We ran r2SCAN+U+rVV10 on CeFeBr$_6$ [P$\bar{3}$1m, #162] and found that its energy above hull is 43 meV/atom and its density is 4.41 g/cm³.
When HgPaI6 [C2/m] is calculated with r2SCAN+rVV10, the energy above hull is 67 meV/atom, the cohesive energy is 2.82 eV/atom, the density is 5.99 g/cm³ and the formation energy with spin-orbit coupling is -0.770 eV/atom.
When CaCuTeO5 [C2/c] is calculated with r²SCAN, the energy above hull is 54 meV/atom, the cohesive energy is 4.42 eV/atom, the density is 5.17 g/cm³ and the formation energy with spin-orbit coupling is -1.602 eV/atom.
When Fr$_2$MoF$_6$ [I4/mmm, #139] is calculated with r2SCAN+U, the energy above hull is 0.0 meV/atom, the density is 5.39 g/cm³ and the formation energy with spin-orbit coupling is -2.962 eV/atom.
When Tm$_3$CuO$_6$ [P$\bar{1}$, #2] is calculated with r²SCAN (remark: 4f levels left out), the energy above hull is 20 meV/atom and the density is 9.05 g/cm³.
We ran r²SCAN on Nb$_2$Pd$_3$S$_8$ [Pbam, #55] and found that its energy above hull is 0.0 meV/atom, its cohesive energy is 4.58 eV/atom and its density is 4.67 g/cm³.
When monoclinic Na$_4$P$_4$O$_{12}$·4H$_2$O is calculated with r²SCAN, the energy above hull is 32 meV/atom, the cohesive energy is 4.45 eV/atom and the density is 2.19 g/cm³. In experiments on it, the density is 2.36 g/cm³.
When K$_3$NaNp$_2$Se$_6$ [C2/m, #12] is calculated with r2SCAN+rVV10, the energy above hull is 0.0 meV/atom, the cohesive energy is 4.12 eV/atom, the density is 5.14 g/cm³ and the formation energy with spin-orbit coupling is -1.622 eV/atom.
We ran r2SCAN+U on V$_4$O$_5$F$_7$ [P1, #1] and found that its energy above hull is 14 meV/atom and its density is 3.47 g/cm³.
When Nb3ReSe8 [Cm] is calculated with r2SCAN+rVV10, the energy above hull is 4 meV/atom, the cohesive energy is 5.05 eV/atom, the density is 7.01 g/cm³ and the formation energy with spin-orbit coupling is -0.879 eV/atom.
We ran r²SCAN on Zn$_3$MnSe$_4$ [I$\bar{4}$2m, #121] and found that its energy above hull is 12 meV/atom, its cohesive energy is 3.08 eV/atom and its density is 5.04 g/cm³.
We ran r²SCAN on LiAuO$_2$ [I4$_1$22, #98] and found that its energy above hull is 17 meV/atom, its cohesive energy is 3.68 eV/atom, its density is 8.34 g/cm³ and its formation energy with spin-orbit coupling is -1.031 eV/atom.
When FrHgSbTe$_3$ [P2$_1$/m, #11] is calculated with r2SCAN+rVV10, the energy above hull is 0.0 meV/atom, the density is 6.65 g/cm³ and the formation energy with spin-orbit coupling is -0.481 eV/atom.
We ran r2SCAN+rVV10 on diarsenic tetraiodide [P$\bar{1}$, #2] and found that its energy above hull is 15 meV/atom, its cohesive energy is 2.15 eV/atom, its density is 4.79 g/cm³ and its formation energy with spin-orbit coupling is -0.155 eV/atom.
We ran r2SCAN+rVV10 on CoTa$_2$S$_6$ [C2/m, #12] and found that its energy above hull is 48 meV/atom, its cohesive energy is 5.39 eV/atom, its density is 5.93 g/cm³ and its formation energy with spin-orbit coupling is -0.927 eV/atom.
When BaSr$_2$As$_4$ [Fdd2, #43] is calculated with r2SCAN+rVV10, the energy above hull is 12 meV/atom, the cohesive energy is 3.79 eV/atom and the density is 4.87 g/cm³.